Crystal; Space group; System; Theory; Remark; Result
Ca3(BO3)2; R-3c; interstitial H; r²SCAN with HSE06 band edges; -; "ε(-/+) − Ev 3.61 eV; Ec − ε(-/+) 3.15 eV"
Sr8CoMn2N8; C2/m; -; HSE; -; calculated spin-resolved band gap (one channel) 1.61 eV
YAM (YAM); -; native oxygen interstitial; r²SCAN with HSE06 band edges; -; "no-phonon line energy for electron trapping by the defect in charge state 0 3.33 eV; Franck–Condon relaxation energy on electron trapping by the 0 charge state 3.68 eV"
tetragonal HgCd3Te4; I-42m; temperature: 300 K; r²SCAN+rVV10; -; "κL along a 1.2 W/(m K); lattice contribution to the b-axis thermal conductivity 1.2 W/(m K); c-axis lattice thermal conductivity 1.2 W/(m K)"
single-layer SnO/TaN(110); -; -; r²SCAN+rVV10; the sheet didn't stay whole; "unrelaxed W_sep 1.914 J/m^2; vertical distance between the monolayer and the surface 2.488 Å; contact work function 4.296 eV; vacuum-level shift ΔE_vac upon sheet adsorption -0.395 eV"
monoclinic Ba3MoO6; C2/m; -; r²SCAN; -; "conduction-band effective mass along b 0.67 m_0; effective mass of electrons at an angle of 20° to the crystallographic c axis 0.89 m_0; conduction-band effective mass 20° off the bc-plane normal 1.9 m_0"
monoclinic CuMnP2Se6; C2; -; r²SCAN+rVV10; -; "d ln M/d ln V 0.39; bulk modulus under hydrostatic loading 23.3 GPa"
monoclinic Ru3O8; P21/c; -; r²SCAN; -; volume 11 A^3/atom
hexagonal BaCaGa2Si2; P63/mmc; -; r²SCAN; -; "⟨q_Bader⟩(Ba) 1.16 e; ⟨q_Bader⟩(Ca) 1.37 e; ⟨q_Bader⟩(Ga) -0.43 e; ⟨q_Bader⟩(Si) -0.84 e"
tetragonal Ni2SnIn; P4/mmm; -; HSE; -; calculated band gap 0.0 eV
monoclinic PdCuGa6; C2/m; -; r²SCAN; -; "⟨q_Bader⟩(Pd) -0.76 e; ⟨q_Bader⟩(Cu) -0.16 e; ⟨q_Bader⟩(Ga) 0.15 e"
trigonal K3USi2O8; P-3m1; -; r²SCAN+U; -; E_f -2.9 eV per atom
trigonal NaHf2N3; P-3m1; -0.5% (0001) biaxial strain; BLYP; -; softest optical mode frequency at q = 0 (negative if unstable) 60.55 cm^-1
Cu3P2Se8; P-3m1; -; r²SCAN+rVV10; -; "3d orbital population per Cu atom (occupied states) 9.6; copper 3d band centre (filled states only, valence band top at zero) -2.91 eV; 3p orbital population per P atom (occupied states) 2.9; 4p orbital population per Se atom (occupied states) 4.5; selenium 4p band centre (filled states only, valence band top at zero) -3.30 eV"
tetragonal Ca5MgIn4; P4/mmm; -; r²SCAN; -; "lightness in the CIE L*a*b* color space 81; CIELAB red-green coordinate a* 1; colour coordinate b* 1; C* value in CIELAB color space 2"
hexagonal NaSrP; P-62m; conduction-band electrons; r²SCAN+SOC; -; "(PF/τ)_max (300 K) 3.9 ×10¹⁰ W/(m K² s); (PF/τ)_max (600 K) 12 ×10¹⁰ W/(m K² s); (PF/τ)_max (900 K) 23 ×10¹⁰ W/(m K² s)"
cubic Hf2MnCu; Fm-3m; -; r²SCAN; -; "plasma energy 4.31 eV; √⟨v_F²⟩ 4.31 ×10⁵ m/s; ρλ 11.5 ×10⁻¹⁶ Ω m²"
monoclinic Fr8I3Br4; C2/m; -; r²SCAN+rVV10; -; E_f -1.7 eV per atom
rhombohedral V2CS; R-3m; -; r²SCAN; -; "V 3d partial density of states at the Fermi level per eV per V atom 0.74; C 2p partial density of states at the Fermi level per eV per C atom 0.064; S 3p partial density of states at the Fermi level per eV per S atom 0.097"
InCrTaO6; P42nm; -; r²SCAN+U; has imaginary modes; "most negative vibrational frequency of the lattice -30 cm^-1; max. phonon frequency 824 cm^-1"
trigonal TlMn2Cl6; P-31m; -; r²SCAN+U+rVV10; -; "shear modulus 9 GPa; Young's modulus of elasticity 26 GPa"
tetragonal DyCo2Ge2; I4/mmm; -; GGA-PBEsol; -; E_f -0.7 eV per atom
MgHfPd4Zn2; P4/mmm; -; r²SCAN; -; "Hf 5d partial density of states at the Fermi level per eV per Hf atom 0.95; Pd 4d partial density of states at the Fermi level per eV per Pd atom 0.20; Zn 3d partial density of states at the Fermi level per eV per Zn atom 0.008"
monoclinic Rb2MnMoN4; C2; -; r²SCAN; -; E_f -0.5 eV per atom
orthorhombic PbIn2O5; Cmcm; -; r²SCAN; -; conduction-band effective mass 0.19 m_0
monoclinic Cu2ZnGeTe2S2; C2; -; HSE; -; "calculated Eg^dir 1.02 eV; calculated E_gap with SO coupling 0.92 eV; calculated direct gap Eg,dir with spin-orbit coupling included 0.93 eV"
orthorhombic neodymium gallate (NdGaO3); Pnma; (100) slab; r²SCAN; -; surface energy per unit area 1.4 J/m^2
monoclinic C8H10O4; P21/c; -; r²SCAN+rVV10; -; "effective mass of electrons at an angle of 2° to the crystallographic a axis 1.4 m_0; conduction-band effective mass along b 2.7 m_0; electron effective mass at 2° from the normal to the ab plane 43 m_0"
beta-silicon nitride; -; hydrogen interstitial paired with a phosphorus atom occupying a silicon lattice site; HSE; -; "net magnetic moment of the defect with charge +2 0 Bohr magnetons; net magnetic moment of the defect with charge 0 0 Bohr magnetons; net magnetic moment of the defect with charge -2 0 Bohr magnetons"
tetragonal Cu2WTe4; I-42m; -; HSE06+SOC; -; "thermopower S (undoped, T = 600 K) 439 μV K⁻¹; thermopower S (undoped, T = 900 K) 318 μV K⁻¹"
(100) tetragonal LaAuBi2 surface; P4/nmm; outermost layer LaAuBi2, subsurface LaAuBi2; r²SCAN+rVV10; -; "perpendicular relaxation of the outermost lanthanum atoms away from the slab's central plane -0.22 Å; perpendicular relaxation of the outermost gold atoms away from the slab's central plane -0.21 Å"
LaPdIn2; Cmcm; -; r²SCAN; -; "one-dimensional rms displacement of La atoms at 0 K 0.039 Å; one-dimensional rms displacement of Pd atoms at 0 K 0.042 Å; one-dimensional rms displacement of In atoms at 0 K 0.041 Å"